First-principles data

- NaSn$_2$Br$_5$ (C2/c): r²SCAN+rVV10 (remark: without LO-TO splitting) ω$_{max}$(Γ) 186 cm⁻¹
- ScRuRhSb (P4/nmm): DFT-r2SCAN mass density 9.48 g/cm³, cohesive energy E$_c$ 5.31 eV/atom, DOS(E$_F$) 0.40 per eV per atom
- potassium tantalum oxide (Pm$\bar{3}$m): rSCAN electron effective mass 0.40 m₀; vs experiment: electron mass 0.8 m_e (perovskite, density-of-states, Seebeck coefficient)
- B2 ScZn (Pm$\bar{3}$m): DFT-r2SCAN mass density 4.96 g/cm³, decomposition energy (negative if stable) -56 meV per atom, cohesive energy E$_c$ 3.16 eV/atom, DOS(E$_F$) 0.75 per eV per atom
- CsCl-type TmTl: PBEsol, quasi-harmonic to first order average α$_L$ (PBEsol, 300–1000 K) 17.7 ppm/K, average linear thermal expansion coefficient at room temperature (PBEsol) 17.5 ppm/K, average Grüneisen parameter at room temperature (PBEsol) 2.01
- Mn5FeC3 (Cm): DFT-r2SCAN mass density 6.66 g/cm³, decomposition energy (negative if stable) 47 meV per atom, cohesive energy E$_c$ 4.87 eV/atom, DOS(E$_F$) 0.58 per eV per atom
- LuTeI (Cmcm): DD-r²SCANH with spin-orbit coupling theoretical bandgap 2.35 eV
- GaAl$_2$N$_3$ (P3m1): PET-OMAD-S (machine-learned potential) bulk modulus B 190 GPa
- Ti$_4$Co$_5$Ni (P4/mmm), biaxial ε$_∥$ = -1%, (110) plane: DFT-PBEsol theoretical bandgap 0.00 eV
- TiRu (Pm$\bar{3}$m), lattice fixed to that of ZrRu: DFT-r2SCAN electron-phonon coupling strength λ 0.160, conduction-electron mean free path at room temperature 23.22 nm
- AuGaO$_2$ (R$\bar{3}$m): PET-OMat-S (machine-learned potential) elastic tensor component C$_{44}$ 30.24 GPa, VRH Poisson's ratio 0.337, longitudinal wave speed c$_L$ in a polycrystal 4.760 km/s, polycrystalline transverse sound velocity 2.360 km/s, elastic-constant Debye temperature T$_D$ 339.5 K
- HoCoPd$_6$ (Fm$\bar{3}$m): a learned potential, at 300 K with vibrations, on a structure that the potential relaxed and DFT didn't V(300 K) from an ML potential including phonons 15.54 Å³/atom